Simulation summary

crystal; symmetry; system; lab value; method; remark; result
triclinic C39H32CuIOP2; P1; -; -; r2SCAN+rVV10; -; "Bader volume averaged over Cu sites 16.6 Å3; Bader volume averaged over H sites 6.8 Å3; Bader volume averaged over C sites 11.2 Å3; Bader volume averaged over P sites 11.2 Å3; Bader volume averaged over O sites 12.3 Å3; Bader volume averaged over I sites 55.8 Å3"
RhTe6I3; R-3c; Se on I's site; -; r2SCAN+rVV10 with HSE06 band edges; further charges may be stable; "(0/-) thermodynamic transition level above the valence band edge 0.40 eV; (0/-) thermodynamic transition level below the conduction band edge 1.03 eV"
NaBrO2·3H2O; P-1; -; -; r2SCAN+rVV10; -; "C45 -0.5 GPa; C46 1.2 GPa; C56 1.9 GPa"
monoclinic MoNb2Te6; C2/m; two-dimensional structure, 2 layers; -; rev-vdW-DF2; -; density of states within about 0.2 eV of the Fermi energy 0.402 states/eV per atom
Fe3Pd3Pt2; Cmmm; -; -; r2SCAN with spin–orbit coupling; -; magnetic polarization J (spin only) 1.21 T
hexagonal CoTi5(10-10) slab; P63/mmc; 4.7 Å film; -; SevenNet-l3i5 (machine-learned potential); -; surface energy 1.16 J m⁻²
Na2MnThSe4; P2/m; -; -; r2SCAN+rVV10; -; "distance to the convex hull 41 meV/atom; cohesive energy Ec 4.37 eV atom⁻¹; theoretical density 5.41 g/cm^3; formation energy per atom including spin-orbit coupling -1.511 eV atom⁻¹"
SrNiH6; R-3m; -; -; PBEsol; -; "transverse sound velocity vt of the polycrystalline aggregate 2.697 km s⁻¹; Debye characteristic temperature from elastic data 429.1 K"
hexagonal AlFe3; P63/mmc; -; AlFe3 (Fm-3m): saturation magnetisation 1.1 T (293 K); r2SCAN with spin–orbit coupling; -; magnetic polarization J (spin only) 1.76 T
NaHSO4; P21/c; holes; -; r2SCAN with spin–orbit coupling; The holes are so heavy that they may hop rather than move in bands, which the calculation assumes; "Seebeck coefficient at 900 K and a carrier concentration of 1e+18 cm⁻³ 852 μV K⁻¹; Seebeck coefficient at 900 K and a carrier concentration of 1e+19 cm⁻³ 654 μV K⁻¹; Seebeck coefficient at 900 K and a carrier concentration of 1e+20 cm⁻³ 455 μV K⁻¹; Seebeck coefficient at 900 K and a carrier concentration of 1e+21 cm⁻³ 254 μV K⁻¹"
orthorhombic Er2SiO4Se; Pbcm; -; -; r2SCAN; -; electron effective mass 1.50 m0
monoclinic ZrPtSe3Te; Pm; -; -; HSE06; doubtful; theoretical smallest valence-to-conduction band gap at the same k-point 0.374 eV